{"compound": "rhombohedral Li7 O6 Ta1", "space_group": "R3, no. 146", "system": "ε_[0001] = -2.4%, uniaxial", "method": "GW (G0W0 from PBE)", "calculated band gap [eV]": 6.63}